{"compound": "Zr2PdC", "space_group": "Cmcm", "method": "DFT (r2SCAN)", "Fermi-level DOS projected onto Zr 4d orbitals (per eV per Zr atom)": 0.75, "Fermi-level DOS projected onto Pd 4d orbitals (per eV per Pd atom)": 0.23, "Fermi-level DOS projected onto C 2p orbitals (per eV per C atom)": 0.089}
{"compound": "HfCoP", "space_group": "P21/m", "method": "DFT (r2SCAN)", "Fermi-level DOS projected onto Hf 5d orbitals (per eV per Hf atom)": 0.33, "Fermi-level DOS projected onto Co 3d orbitals (per eV per Co atom)": 0.47, "Fermi-level DOS projected onto P 3p orbitals (per eV per P atom)": 0.069}
{"compound": "Pd13Ag3", "space_group": "Amm2", "method": "DFT (r2SCAN)", "Fermi-level DOS projected onto Pd 4d orbitals (per eV per Pd atom)": 1.35, "Fermi-level DOS projected onto Ag 4d orbitals (per eV per Ag atom)": 0.15}
{"compound": "Hf2Ni2Pd2InAl", "space_group": "P-4m2", "method": "DFT (r2SCAN)", "Fermi-level DOS projected onto Hf 5d orbitals (per eV per Hf atom)": 0.80, "Fermi-level DOS projected onto Ni 3d orbitals (per eV per Ni atom)": 0.69, "Fermi-level DOS projected onto Pd 4d orbitals (per eV per Pd atom)": 0.29, "Fermi-level DOS projected onto In 5s orbitals (per eV per In atom)": 0.021, "Fermi-level DOS projected onto In 5p orbitals (per eV per In atom)": 0.36, "Fermi-level DOS projected onto Al 3p orbitals (per eV per Al atom)": 0.39}
{"compound": "Mn3Cr2Te8", "space_group": "P-3m1", "method": "r2SCAN+rVV10", "Fermi-level DOS projected onto Mn 3d orbitals (per eV per Mn atom)": 0.19, "Fermi-level DOS projected onto Cr 3d orbitals (per eV per Cr atom)": 0.31, "Fermi-level DOS projected onto Te 5s orbitals (per eV per Te atom)": 0.011, "Fermi-level DOS projected onto Te 5p orbitals (per eV per Te atom)": 0.44}
{"compound": "CdBiSb", "space_group": "C2/m", "method": "r2SCAN+rVV10", "Fermi-level DOS projected onto Cd 4d orbitals (per eV per Cd atom)": 0.007, "Fermi-level DOS projected onto Bi 6s orbitals (per eV per Bi atom)": 0.022, "Fermi-level DOS projected onto Bi 6p orbitals (per eV per Bi atom)": 0.50, "Fermi-level DOS projected onto Sb 5s orbitals (per eV per Sb atom)": 0.042, "Fermi-level DOS projected onto Sb 5p orbitals (per eV per Sb atom)": 0.39}
{"compound": "Y3Mg3Pt2Cu", "space_group": "P-62m", "method": "DFT (r2SCAN)", "Fermi-level DOS projected onto Y 4d orbitals (per eV per Y atom)": 1.22, "Fermi-level DOS projected onto Pt 5d orbitals (per eV per Pt atom)": 0.16, "Fermi-level DOS projected onto Cu 3d orbitals (per eV per Cu atom)": 0.083}
{"compound": "LaCu6", "space_group": "P21/c", "method": "DFT (r2SCAN)", "Fermi-level DOS projected onto La 5d orbitals (per eV per La atom)": 0.85, "Fermi-level DOS projected onto La 4f orbitals (per eV per La atom)": 0.11, "Fermi-level DOS projected onto Cu 3d orbitals (per eV per Cu atom)": 0.097}
{"compound": "Tl2MnUTe4", "space_group": "P2/m", "method": "r2SCAN+rVV10", "Fermi-level DOS projected onto Te 5p orbitals (per eV per Te atom)": 0.095}
{"compound": "Sc4RhTe", "space_group": "Pnma", "method": "DFT (r2SCAN)", "Fermi-level DOS projected onto Sc 3d orbitals (per eV per Sc atom)": 0.82, "Fermi-level DOS projected onto Rh 4d orbitals (per eV per Rh atom)": 0.19, "Fermi-level DOS projected onto Te 5s orbitals (per eV per Te atom)": 0.006, "Fermi-level DOS projected onto Te 5p orbitals (per eV per Te atom)": 0.035}
{"compound": "MnFe3Pd12", "space_group": "P4/mmm", "method": "DFT (r2SCAN)", "Fermi-level DOS projected onto Mn 3d orbitals (per eV per Mn atom)": 0.11, "Fermi-level DOS projected onto Fe 3d orbitals (per eV per Fe atom)": 0.31, "Fermi-level DOS projected onto Pd 4d orbitals (per eV per Pd atom)": 0.56}
{"compound": "Mn2Fe4Ga2C", "space_group": "P4/mmm", "method": "DFT (r2SCAN)", "Fermi-level DOS projected onto Mn 3d orbitals (per eV per Mn atom)": 0.66, "Fermi-level DOS projected onto Fe 3d orbitals (per eV per Fe atom)": 0.52, "Fermi-level DOS projected onto Ga 4s orbitals (per eV per Ga atom)": 0.049, "Fermi-level DOS projected onto Ga 4p orbitals (per eV per Ga atom)": 0.16, "Fermi-level DOS projected onto C 2p orbitals (per eV per C atom)": 0.31}
{"compound": "Ca2PdGa10", "space_group": "I4/mmm", "method": "DFT (r2SCAN)", "Fermi-level DOS projected onto Ca 3d orbitals (per eV per Ca atom)": 0.22, "Fermi-level DOS projected onto Pd 4d orbitals (per eV per Pd atom)": 0.090, "Fermi-level DOS projected onto Ga 4s orbitals (per eV per Ga atom)": 0.054, "Fermi-level DOS projected onto Ga 4p orbitals (per eV per Ga atom)": 0.23}
{"compound": "Zr2PdAu3Al2", "space_group": "P3m1", "method": "DFT (r2SCAN)", "Fermi-level DOS projected onto Zr 4d orbitals (per eV per Zr atom)": 1.00, "Fermi-level DOS projected onto Pd 4d orbitals (per eV per Pd atom)": 0.29, "Fermi-level DOS projected onto Au 5d orbitals (per eV per Au atom)": 0.14, "Fermi-level DOS projected onto Al 3p orbitals (per eV per Al atom)": 0.43}
{"compound": "Sc3NiPt2", "space_group": "P4/mmm", "method": "DFT (r2SCAN)", "Fermi-level DOS projected onto Sc 3d orbitals (per eV per Sc atom)": 0.50, "Fermi-level DOS projected onto Ni 3d orbitals (per eV per Ni atom)": 0.51, "Fermi-level DOS projected onto Pt 5d orbitals (per eV per Pt atom)": 0.23}
{"compound": "La6RuAg5", "space_group": "Cmmm", "method": "DFT (r2SCAN)", "Fermi-level DOS projected onto La 5d orbitals (per eV per La atom)": 1.15, "Fermi-level DOS projected onto La 4f orbitals (per eV per La atom)": 0.13, "Fermi-level DOS projected onto Ru 4d orbitals (per eV per Ru atom)": 0.50, "Fermi-level DOS projected onto Ag 4d orbitals (per eV per Ag atom)": 0.076}